{"compound": "cubic CaTe(100) on tetragonal AgInSe2(101)", "method": "r²SCAN+rVV10", "work of separation [J m⁻²]": 0.381, "smallest cross-interface atomic separation [angstrom]": 2.72, "interfacial dipole [eV]": -0.998}
{"compound": "rhombohedral SrCN2(01-12) on tetragonal CuGaSe2(110)", "method": "r²SCAN+rVV10", "work of separation [J m⁻²]": 0.861, "smallest cross-interface atomic separation [angstrom]": 2.06, "interfacial dipole [eV]": -2.53}